First-principles data

- Mg4PtCu (I422): r²SCAN colour CIELAB (L*) 91, colour CIELAB (a*) -2, colour CIELAB (b*) 4, colour CIELAB (C*) 5
- Ta$_{2}$CrB$_{2}$ (P4/mbm): r²SCAN colour CIELAB (L*) 77, colour CIELAB (a*) -1, colour CIELAB (b*) 2, colour CIELAB (C*) 2
- Tl$_{3}$Ag$_{2}$PaSe$_{6}$ (C2/m): r2SCAN+rVV10 colour CIELAB (L*) 64, colour CIELAB (a*) 6, colour CIELAB (b*) 3, colour CIELAB (C*) 6
- La$_{6}$GeAs$_{2}$S$_{3}$ (C2/m): r2SCAN+rVV10 colour CIELAB (L*) 58, colour CIELAB (a*) -1, colour CIELAB (b*) -5, colour CIELAB (C*) 6